## TaMo (space group No. 67)
HSEsol results
volume of the conventional unit cell (Z = 4): 130.2 Å³

## AgZnAlSe3 (space group No. 9)
r²SCAN results
unit cell volume (24 atoms): 576.5 Å³

## chalcopyrite MgSnAs2
HSE06+D3 results
cell volume V: 423.2 Å³
number of atoms in the cell: 16

## PdCl4 (space group I41md)
r2SCAN+SOC results
unit cell volume (Z = 4): 457.7 Å³

## Ta5Al3 (space group No. 140)
PBEsol results
unit cell volume (Z = 4): 534.8 Å³

## Sc2PdPt3Al2 (space group No. 224)
PBE results
unit cell volume: 260.6 Å³
number of atoms in the cell: 16
volume per atom: 16.29 Å³

## SnNbS2Se2 (space group No. 156)
PBE+D3(BJ) results
unit cell volume: 127.5 Å³
number of atoms in the cell: 6
volume per atom: 21.26 Å³

## K4Cu11Se13 (space group I-42m)
r2SCAN+rVV10 results
unit cell volume (56 atoms): 1254 Å³

## ZnCd5S2SeTe3 (space group Cm)
PET-OMat-S (machine-learned potential) results
cell volume (24 atoms): 732.5 Å³
volume per atom: 30.52 Å³

## Ba3ZnSe4 (space group R-3c)
MACE-MPA-0 (machine-learned potential) results
unit cell volume (hexagonal axes): 1599 Å³
number of atoms in the cell: 48

## RhNiCuAl3 (space group No. 38)
MACE-MPA-0 (machine-learned potential) results
unit-cell volume (Z = 2): 159.6 Å³

## Ba2ScTiO6 (space group No. 225)
LDA results
conventional cell volume (40 atoms): 522.4 Å³
volume per atom: 13.06 Å³

## Ca3HfO5 (space group No. 12)
r²SCAN results
unit-cell volume (36 atoms): 519.5 Å³
volume per atom: 14.43 Å³

## Sn5Si7 (space group No. 8)
PBEsol results
cell volume V (Z = 2): 611.1 Å³
volume per atom: 25.46 Å³

## MnCoNiGe (space group No. 216)
rVV10 results
unit cell volume: 197.1 Å³
number of atoms in the cell: 16

## Y2Ag2TeSSe2 (space group No. 8)
MACE-MPA-0 (machine-learned potential) results
unit cell volume: 407.4 Å³
number of atoms in the cell: 16
volume per atom: 25.46 Å³

## Pd6SiAs (space group No. 26)
r²SCAN results
cell volume V: 241.8 Å³
number of atoms in the cell: 16

## Sr3AgHBrF3 (space group No. 59)
r²SCAN results
conventional cell volume (18 atoms): 361.1 Å³

## Cd3HgSb4As3P (space group No. 160)
HSE06 results
volume of the conventional unit cell (hexagonal axes): 902.1 Å³
number of formula units Z: 3

## Zr2PdSi2 (space group No. 71)
BEEF-vdW results
unit cell volume (Z = 2): 171.9 Å³
volume per atom: 17.19 Å³

## CsTlCuAgBr3Cl (space group No. 1)
PET-MAD-S 1.6 (machine-learned potential) results
unit cell volume: 276.4 Å³
number of formula units Z: 1

## Ti2AlC MAX phase (space group No. 194)
LDA results
unit cell volume (Z = 2): 106.3 Å³
volume per atom: 13.29 Å³

## lead monoxide (space group No. 62)
r2SCAN+rVV10 results
volume of the unit cell (Z = 4): 149.6 Å³
volume per atom: 18.71 Å³

## Mg5Zn2Se3Te4 (space group No. 160)
r²SCAN results
unit cell volume (hexagonal axes): 1217 Å³
number of atoms in the cell: 42

## Hf3Pt (space group No. 223)
PET-OMat-S (machine-learned potential) results
unit cell volume: 157.8 Å³
number of formula units Z: 2

## Sc4SeS2 (space group No. 166)
SevenNet-0 (machine-learned potential) results
conventional cell volume (hexagonal axes, Z = 3): 434.5 Å³

## Mo3Rh (space group No. 223)
SevenNet-0 (machine-learned potential) results
unit cell volume: 124.1 Å³
number of atoms in the cell: 8

## alpha-germanium
Tersoff (force field) results
cell volume (8 atoms): 181.0 Å³
volume per atom: 22.63 Å³

## Au6InSn (space group No. 47)
r²SCAN results
cell volume V (Z = 1): 154.1 Å³

## V3CAs (space group Pnma)
LDA results
conventional cell volume: 228.2 Å³
number of atoms in the cell: 20

## zirconium orthosilicate (space group No. 150)
rigid-ion Morse (force field) results
unit cell volume (Z = 2): 256.0 Å³
volume per atom: 21.34 Å³

## NbGaSi (space group No. 63)
r2SCAN+D4 results
cell volume: 183.1 Å³
number of formula units Z: 4